Zr5Mg24 (I-43m, No. 217); DFT-r2SCAN; E above hull 52 meV/atom; cohesive energy (E_coh) 2.35 eV/atom; DOS(EF) 0.48 per eV per atom; Sommerfeld parameter γ from the bare DOS at EF 33.1 mJ/(mol K²); theoretical density 2.67 g/cm3
Pd6ScY5 (Immm, No. 71); DFT-r2SCAN; E above hull 39 meV/atom; cohesive energy (E_coh) 4.98 eV/atom; DOS(EF) 0.58 per eV per atom; Sommerfeld parameter γ from the bare DOS at EF 16.3 mJ/(mol K²); theoretical density 7.49 g/cm3
Ca2Cu3Ga4 (Fmmm); DFT-r2SCAN; E above hull 124 meV/atom; cohesive energy (E_coh) 3.30 eV/atom; DOS(EF) 0.44 per eV per atom; Sommerfeld parameter γ from the bare DOS at EF 9.27 mJ/(mol K²); theoretical density 5.68 g/cm3
PtLa4AsTe2 (P2/m, No. 10); r2SCAN+rVV10; E above hull 54 meV/atom; cohesive energy (E_coh) 5.56 eV/atom; DOS(EF) 0.75 per eV per atom; Sommerfeld parameter γ from the bare DOS at EF 14.08 mJ/(mol K²); theoretical density 7.17 g/cm3; formation enthalpy with spin-orbit coupling -1.664 eV/atom